- tetragonal intermetallic La2InGa [P4/mmm, No. 123]: PET-MAD-S 1.6 (machine-learned potential) volume of the unit cell 114.2 Å³, number of formula units Z 1